Calculated properties

formula	space group	theory	CV at 50 K [J/(mol K)]	CV at 100 K [J/(mol K)]	CV at 200 K [J/(mol K)]	CV at 298 K [J/(mol K)]	CV at 600 K [J/(mol K)]	CV at 1000 K [J/(mol K)]	experiment
BaMnO₂₄Sr₇Ti₇	R3m, No. 160	r²SCAN+U	136	364	656	800	936	976	-
ScPO₄ (scandium phosphate)	P6₃mc, No. 186	r2SCAN	26.4	46.8	78.6	99.0	129.0	141.0	ScPO4 (I41/amd): heat capacity = 93.05 J/(mol K) (298 K)
BiF₆Y	Fm3̄m, No. 225	r2SCAN	72.0	121.6	163.2	180.0	193.6	197.6	-
EuGaSn	P63/mmc	r2SCAN	36.9	59.4	70.2	72.6	74.4	74.7	-
rocksalt terbium monosulfide (TbS)	-	r2SCAN	16.2	29.4	42.0	46.0	48.8	49.6	-
BaCuF₇Mg	P2₁/c, No. 14	r2SCAN	37	98	176	210	238	245	-
Mo₂Zr Laves phase	-	r2SCAN	15.6	45.0	65.1	70.2	73.5	74.4	-
GeO₄Si	I4̄, No. 82	r2SCAN	15.6	38.4	73.2	96.0	128.4	141.0	-